Simulation summary

We ran DFT-r2SCAN on Zn2IrCa2 in C2/m and found that its average Bader volume per Ca atom is 15.3 Å^3, its average Bader volume per Ir atom is 31.3 Å^3 and its average Bader volume per Zn atom is 25.0 Å^3.
We ran DFT-r2SCAN on Tc2MoBa3O9 in P63/mmc and found that its bulk modulus K is 145 GPa.
When InKBr4 in Pnna is calculated with r2SCAN+rVV10, the 1D u_rms(K) at 0 K is 0.071 Å, the 1D u_rms(In) at 0 K is 0.048 Å and the 1D u_rms(Br) at 0 K is 0.061 Å.
We ran DFT-r2SCAN on Os2ThB2 in Fddd and found that its average partial charge on thorium by Bader partitioning is 1.89 e, its average partial charge on osmium by Bader partitioning is -0.67 e and its average partial charge on boron by Bader partitioning is -0.28 e.
We ran DFT-r2SCAN on Lu2CaO4 in Pnma and found that its largest eigenvalue of κ_lat (r2SCAN, phonon BTE, T = 300 K) is 5.18 W/m-K.
We ran DFT-r2SCAN on HfRhGa in P-62m and found that its N_5d(E_F) of Hf in states/(eV·Hf atom) is 0.70, its N_4d(E_F) of Rh in states/(eV·Rh atom) is 0.63, its N_4s(E_F) of Ga in states/(eV·Ga atom) is 0.025 and its N_4p(E_F) of Ga in states/(eV·Ga atom) is 0.61.
We ran DFT-r2SCAN on a dilute Cu solute in Ca2W2N5 in C2/m (remark: it replaces Ca; with a chemical potential of -2.83 eV for the replaced atom) and found that its solution enthalpy referenced to the pure solute element is 0.49 eV.
When amorphous Si36As28Se36 is calculated with r2SCAN+rVV10 (remark: a learned potential made the glass), the harmonic lattice specific heat C_V at 500 K is 0.401 J g⁻¹ K⁻¹ and the harmonic lattice specific heat C_V at 600 K is 0.406 J g⁻¹ K⁻¹.
When GaEr3S6(221) surface in Cmc21 is calculated with r2SCAN+rVV10, the surface formation energy is 0.76 J/m².
We ran r2SCAN+U+rVV10 on CrPbNaCl6 in P-31c and found that its saturation magnetisation μ_0M_s is 0.15 T.
We ran DFT-r2SCAN on Bi2ZnF11 in Ibam and found that its atomic volume is 14.8 A^3/atom.
We ran r2SCAN+rVV10 on Fr2PdTe2 in Immm and found that its 4d orbital population per Pd atom (occupied states) is 9.3, its occupied Pd 4d band center relative to the valence band maximum is -2.33 eV, its 5s orbital population per Te atom (occupied states) is 1.8, its occupied Te 5s band center relative to the valence band maximum is -10.67 eV, its 5p orbital population per Te atom (occupied states) is 4.8 and its occupied Te 5p band center relative to the valence band maximum is -1.94 eV.